Simulation summary

CaSn [Cmcm, no. 63]; PBEsol+SOC; superconducting gap Δ 0.032 meV; λ<sub>L</sub> 76 nm; ξ 2000 nm; Sommerfeld constant γ including the electron-phonon factor (1 + λ) 3.8 mJ/(K² mol of formula units); N(E<sub>F</sub>) for both spins 0.58 per eV per atom; plasma energy ħω_p 3.1 eV
Te-I; HSE; theoretical smallest direct gap 0.63 eV; theoretical band gap with SOC 0.38 eV; vs experiment: band gap = 0.33 eV (hexagonal), band gap = 0.33 eV (0 K, direct)
monolayer PtSSe stacked on monolayer GaSe; r²SCAN+rVV10 with HSE06 band edges (remark: this method failed a lab check: barrier for holes); band offset VBM(bottom layer) − VBM(top layer) -0.362 eV
(Ta<sub>2</sub>O<sub>5</sub>)<sub>0.574</sub>(HfO<sub>2</sub>)<sub>0.361</sub>(Nb<sub>2</sub>O<sub>5</sub>)<sub>0.066</sub> glass; r²SCAN+rVV10 (remark: a learned potential made the glass); mass density ρ<sub>m</sub> 7.512 g/cc; modulus of elasticity 92.363 GPa; ⟨CN_cation⟩ 5.689; average bond length d<sub>avg</sub> 1.990 Å; energy of formation ΔE<sub>f</sub> -3.137 eV per atom
CdZn2SeTe2 [P3m1]; r²SCAN; lowest ω<sub>opt</sub>(Γ) (< 0 if imaginary) 30.73 cm⁻¹; Tr(κ<sub>L</sub>)/3 at 300 K 3.898 W/m-K; in-plane (⊥ c) lattice thermal conductivity at 300 K 4.034 W/m-K; average lattice thermal conductivity of the isotopically pure crystal at 300 K 3.969 W/m-K
C5H9N9O2S [P-1]; r²SCAN+rVV10; G 7.5 GPa; modulus of elasticity 19.7 GPa; Poisson's ratio 0.32; mass per unit volume 1.73 g/cc; bulk modulus (K) 15.4 GPa; universal anisotropy index (5G_V/G<sub>R</sub> + K<sub>V</sub>/K<sub>R</sub> − 6) 8.4
Nb<sub>3</sub>Si<sub>2</sub> [P4/mbm, no. 127]; r²SCAN; a-axis thermal pressure coefficient at 300 K 4.2 MPa/K; compressive thermal stress along b per unit temperature rise in a fixed cell at 300 K 4.2 MPa/K; compressive thermal stress along c per unit temperature rise in a fixed cell at 300 K 3.4 MPa/K
RbAc2PaS6 [R3]; r²SCAN+rVV10; avg. Bader charge (Rb) 0.82 e; avg. Bader charge (Ac) 2.11 e; avg. Bader charge (Pa) 2.38 e; avg. Bader charge (S) -1.23 e